DFT results

Sr₃O₆As in Cmc2₁ by HSE → calculated smallest valence-to-conduction band separation at the same k-point 2.34 eV
Sr₂NCl₃ in C2/m by HSE → calculated smallest valence-to-conduction band separation at the same k-point 2.14 eV, calculated SOC-corrected band gap 2.08 eV